Compound	Space group	Functional	Result
triclinic Sb₃AsO₆	No. 2	r²SCAN+rVV10	unit-cell volume (20 atoms) 324.6 Å³
spinel MgRh₂O₄	No. 227	DFT-PBEsol	volume of the conventional unit cell 619.9 Å³; number of formula units Z 8
monoclinic SnSi₅Ge₆	No. 8	GFN1-xTB (tight binding)	unit cell volume 570.8 Å³; number of atoms in the cell 24; volume per atom 23.78 Å³
tetragonal CsNbO₃ (cesium niobium oxide)	No. 99	DFT-r2SCAN	cell volume V (5 atoms) 90.36 Å³; volume per atom 18.07 Å³
rhombohedral Zr-Mo-Ir compound Zr₂Mo₃Ir	No. 166	DFT-HSE06	unit cell volume (hexagonal axes, Z = 3) 315.8 Å³
tetragonal KBiHf₂Se₆ (potassium bismuth hafnium selenide)	No. 123	DFT-PBE	volume of the unit cell (10 atoms) 283.9 Å³; volume per atom 28.39 Å³
orthorhombic Mg-Pt-Al compound Mg₅Pt₆Al	No. 71	MACE-MPA-0 (machine-learned potential)	volume of the unit cell (Z = 2) 374.0 Å³
monoclinic CuC₆O₄N₆H₄	No. 14	r²SCAN+rVV10	cell volume 415.0 Å³; number of formula units Z 2